- InO$_6$RhSr$_3$ [R-3c, #167]: r2SCAN meta-GGA magnitude of the In quadrupole coupling constant 168 MHz, highest In NQR frequency 28.1 MHz, principal component of the electric field gradient at the rhodium site 2.91 ×10²¹ V/m², quadrupole asymmetry parameter for rhodium 0.00, principal component of the electric field gradient at the oxygen site -6.31 ×10²¹ V/m², quadrupole asymmetry parameter for oxygen 0.87
- ZrC$_{1-x}$N$_x$ (x = 0.5) [Fm-3m, #225], randomly mixed alloy: r2SCAN meta-GGA formation energy from the elements -1.52 eV atom⁻¹
- BaOSZn [Cmcm, #63], hole-type charge carriers: r²SCAN + SOC S at carrier concentration 1e+18 cm⁻³ and T = 300 K 497 μV K⁻¹, S at carrier concentration 1e+19 cm⁻³ and T = 300 K 301 μV K⁻¹, S at carrier concentration 1e+20 cm⁻³ and T = 300 K 128 μV K⁻¹, S at carrier concentration 1e+21 cm⁻³ and T = 300 K 36 μV K⁻¹
- Nb$_2$Si$_6$Ti [C222, #21]: PET-MAD-S 1.6 (machine-learned potential) Hill shear modulus 136.9 GPa, Young's modulus E in the Hill approximation 317.0 GPa, Poisson's ratio ν$_H$ in the Hill approximation 0.158, longitudinal sound velocity v$_l$ (polycrystalline) 8.052 km/s, transverse acoustic velocity v$_T$ in polycrystalline form 5.134 km/s, Debye temperature Θ$_D$ from the average sound velocity 692.4 K
- AsBO$_5$Sr [P3$_1$21, #152], hole-type charge carriers: HSE06 + SOC max. power factor/τ (T = 300 K) 21 ×10¹⁰ W/(m K² s), max. power factor/τ (T = 600 K) 29 ×10¹⁰ W/(m K² s), max. power factor/τ (T = 900 K) 33 ×10¹⁰ W/(m K² s)
- CrGaMn$_2$O$_6$ [P1, #1]: r²SCAN+U and HSE06 frequency of the most intense IR-active phonon 504 1/cm, intensity of the strongest infrared line 1866 km/mol, total infrared intensity 8169 km/mol, highest polar LO phonon frequency 736 1/cm
- Mg$_2$O$_{10}$P$_2$U [C2/m, #12]: r2SCAN meta-GGA volume per atom 12.7 Å³ per atom
- Bi3InMo2O12 [C2/c], self-trapped electron: r2SCAN meta-GGA energy gain upon self-trapping 0.58 eV, level position below the CBM 1.46 eV, structural distortion energy ΔE$_{dist}$ 0.88 eV, hopping activation energy E$_a$ 0.29 eV
- F$_4$LaRb [P4/mmm, #123]: r2SCAN meta-GGA electron density-of-states effective mass 5.9 m₀, effective DOS N$_c$ (T = 300 K) 3.6e+20 cm^-3, energy separation to the next conduction band 0.03 eV, hole effective mass m$_p$* 4.0 m₀, hole DOS mass m$_{dh}$ 5.5 m₀, effective density of states for holes at T = 300 K 3.2e+20 cm^-3
- MgS$_{1-x}$Se$_x$ (x = 0.125)–Cd$_{0.0625}$Mg$_{0.9375}$S$_{0.5625}$Se$_{0.4375}$ heterointerface, coherently strained to (001)-oriented GaAs: HSE06 + SOC barrier height for electrons going from MgS$_{0.875}$Se$_{0.125}$ to Cd$_{0.0625}$Mg$_{0.9375}$S$_{0.5625}$Se$_{0.4375}$ -0.182 eV, barrier height for holes going from MgS$_{0.875}$Se$_{0.125}$ to Cd$_{0.0625}$Mg$_{0.9375}$S$_{0.5625}$Se$_{0.4375}$ -0.434 eV, calculated E$_g$(MgS$_{0.875}$Se$_{0.125}$) 4.234 eV, calculated E$_g$(Cd$_{0.0625}$Mg$_{0.9375}$S$_{0.5625}$Se$_{0.4375}$) 3.619 eV
- AgAu$_2$Ba$_6$Pd [R3, #146]: r2SCAN meta-GGA C15 -1.1 GPa
- CaGe$_7$Rh$_3$ [R-3c, #167]: r2SCAN meta-GGA volume per atom 16.8 Å³ per atom
- Mo$_3$Nb$_4$V$_2$ [P-3m1, #164]: r2SCAN meta-GGA unscreened plasma frequency 5.53 eV, root-mean-square Fermi velocity 4.59 ×10⁵ m/s, ρλ 8.36 ×10⁻¹⁶ Ω m², min. plasma freq. 5.23 eV, Drude plasma energy (maximum over directions) 5.68 eV, product of resistivity and electron mean free path along the most favourable axis 7.94 ×10⁻¹⁶ Ω m²
- AlPt$_4$Y [Cmmm, #65]: r2SCAN meta-GGA absorption cross section per unit volume of a small sphere in water from 400 to 700 nm 18 μm²/μm³, absorption cross section per unit volume of a small sphere in water from 700 to 1350 nm 5.3 μm²/μm³
- Be$_3$HgTe$_4$ [P-43m, #215], biaxially strained by -3% in the (110) plane: GFN1-xTB (tight binding) volume per atom 22.9 Å³ per atom
- FO$_4$PbRe [C2/m, #12]: r²SCAN+rVV10 in-plane m$_e$* 3.1 m₀, electron density-of-states effective mass 2.5 m₀, effective DOS N$_c$ (T = 300 K) 9.8e+19 cm^-3, energy separation to the next conduction band 0.25 eV, hole effective mass m$_p$* 1.8 m₀, hole eff. mass (in-plane) 1.7 m₀